Computed values

Sr$_2$RhPt (Amm2, No. 38) / r2SCAN / states at Fermi level with spin-orbit coupling: 0.62 per eV per atom
Sc$_2$Ni$_3$IrGe$_4$ (P$\bar{4}$m2, No. 115) / r2SCAN / states at Fermi level with spin-orbit coupling: 0.42 per eV per atom